Crystal & Symmetry & Functional & Result \\
\hline
Y5Bi4S & I4/m, tetragonal & r2SCAN+rVV10 & unit cell volume 582.6 Å³; number of atoms in the cell 20; volume per atom 29.13 Å³ \\
K3SbBr6 & Fm-3m, cubic & WC & unit cell volume (40 atoms) 1533 Å³ \\
ZnV3O6 & P1, triclinic & r2SCAN+U & unit cell volume 101.6 Å³; number of atoms in the cell 10; volume per atom 10.16 Å³ \\
Ba2MgAgAl4 & C2/m, monoclinic & PET-OMat-S (machine-learned potential) & unit cell volume 458.5 Å³; number of atoms in the cell 16 \\